Simulation summary

Hf3S4Se2 (space group C2/m), sheet, 1 layer by PET-OMAD-S+D3(BJ) (machine-learned potential) → energy of cleavage 0.66 J m-2
ZrSnS4 (space group P2/m), sheet, 5 layers by optB88-vdW → energy of cleavage 0.43 J m-2